DFT results

[mBEEF] Hf4N2AsSb (space group No. 187): volume of the conventional unit cell (8 atoms) = 124.3 Å³
[DFT (r2SCAN)] rock-salt lanthanum monoselenide: volume of the conventional unit cell = 227.8 Å³, number of formula units Z = 4
[DFT (r2SCAN)] dicesium trisulfide (space group No. 36): volume of the conventional unit cell (20 atoms) = 703.0 Å³
[DFT (PBEsol)] Cs3IrH6 (space group No. 225): volume of the conventional unit cell = 720.4 Å³, number of formula units Z = 4
[AM05] Ti2Al (space group No. 194): volume of the conventional unit cell (6 atoms) = 96.57 Å³
[DFT (r2SCAN)] ordered Sn0.5Ge0.5N (space group No. 122): volume of the conventional unit cell (16 atoms) = 232.2 Å³
[r²SCAN+D3(BJ)] NiNb2S4Se2 (space group No. 12): volume of the conventional unit cell = 353.0 Å³, number of atoms in the cell = 18
[DFT (PBEsol)] V5Al (space group No. 65): volume of the conventional unit cell = 159.5 Å³, number of formula units Z = 2, volume per atom = 13.29 Å³
[DFT (PBEsol)] Li9Sm3Tl4 (space group No. 5): volume of the conventional unit cell = 665.9 Å³, number of formula units Z = 2
[DFT (r2SCAN)] Ni7Sn8 (space group P2/m): volume of the conventional unit cell (Z = 1) = 255.5 Å³, volume per atom = 17.03 Å³
[PET-OMat-S (machine-learned potential)] InBSb2 (space group No. 156): volume of the conventional unit cell = 103.1 Å³, number of atoms in the cell = 4, volume per atom = 25.78 Å³
[DFT (PBE)] BaCr4Bi12 (space group No. 71): volume of the conventional unit cell (Z = 2) = 1014 Å³
[r²SCAN+rVV10] SrAg2PbCl8 (space group No. 2): volume of the conventional unit cell (12 atoms) = 315.0 Å³
[r²SCAN+U] CrZrSbO6 (space group No. 102): volume of the conventional unit cell (18 atoms) = 207.5 Å³
[DFT (r2SCAN)] Y3BS6 (space group No. 36): volume of the conventional unit cell (Z = 4) = 862.0 Å³, volume per atom = 21.55 Å³
[DFT (PBEsol)] CaNi3 (space group No. 166): volume of the conventional unit cell (hexagonal axes, 36 atoms) = 499.7 Å³
[DFT (PBEsol)] ZrNb3C4 (space group No. 221): volume of the conventional unit cell (8 atoms) = 91.13 Å³
[DFT (PBEsol)] TiIr2Al (space group No. 225): volume of the conventional unit cell (Z = 4) = 225.7 Å³
[DFT (r2SCAN)] K2Ir3O8 (space group C2/m): volume of the conventional unit cell (Z = 2) = 393.4 Å³
[DFT (r2SCAN)] ordered Sn0.5Si0.5O2 (space group No. 17): volume of the conventional unit cell = 211.9 Å³, number of atoms in the cell = 12
[DFT (r2SCAN)] Sr4Ni2V2O11 (space group No. 166): volume of the conventional unit cell (hexagonal axes, 57 atoms) = 747.3 Å³
[DFT (r2SCAN)] potassium arsenide (space group No. 194): volume of the conventional unit cell (8 atoms) = 297.4 Å³
[MACE-MPA-0 (machine-learned potential)] Mg3Hg3S4Te2 (space group No. 156): volume of the conventional unit cell (12 atoms) = 347.2 Å³
[DFT (r2SCAN)] Li6MgF8 (space group No. 225): volume of the conventional unit cell (Z = 4) = 536.4 Å³, volume per atom = 8.940 Å³